Simulation summary

Calculations on PdAu2Sn4 (R-3m) with PBEsol+DMFT yield a γel of 6.566 mJ/(mol K²).
With PBEsol+DMFT, we obtain for TaNbRuCu (P2/m) a γel of 7.612 mJ/(mol K²).
With PBEsol+DMFT, we obtain for CaRu2GeAs (I4mm) a γel of 7.485 mJ/(mol K²).
With PBEsol+DMFT, we obtain for Ta2CrIr (P4/mmm) (-3.6% biaxial strain in the (001) plane) a γel of 6.300 mJ/(mol K²).
Calculations on Hf2NbC2N (Imm2) with PBEsol+DMFT yield a γel of 4.302 mJ/(mol K²).
With PBEsol+DMFT, we obtain for the (101) surface plane of SrRh2Sn2 (I4/mmm) (4.1 Å film) a γel of 12.650 mJ/(mol K²).
Calculations on Ni3CuAl2 (P4/mmm) with PBEsol+DMFT yield a γel of 8.268 mJ/(mol K²).
Calculations on Ti8Fe6IrRh (I4/mmm) with PBEsol+DMFT yield a γel of 40.82 mJ/(mol K²).
Calculations on Fe7Ni3 (C2/m) (-1% uniaxial strain along [001]) with PBEsol+DMFT yield a γel of 189.9 mJ/(mol K²).
Calculations on TiZn2Al5 (C2/m) (+1% biaxial strain in the (010) plane) with PBEsol+DMFT yield a γel of 6.392 mJ/(mol K²).
With PBEsol+DMFT, we obtain for VIr3 (Pm-3m) a γel of 5.372 mJ/(mol K²).
With PBEsol+DMFT, we obtain for TiCuSiP (P4/nmm) a γel of 2.664 mJ/(mol K²).
With PBEsol+DMFT, we obtain for ordered Zr0.5Ti0.5Zn2 (F-43m) (+2.25% biaxial strain in the (001) plane) a γel of 19.944 mJ/(mol K²).
Calculations on PdSb2 (Pnnm) with PBEsol+DMFT yield a γel of 3.243 mJ/(mol K²).
With PBEsol+DMFT, we obtain for ε-Ni3N (-0.5% uniaxial strain along [1-100]) a γel of 8.004 mJ/(mol K²).
With PBEsol+DMFT, we obtain for NbWS4 (R3m) a γel of 6.648 mJ/(mol K²).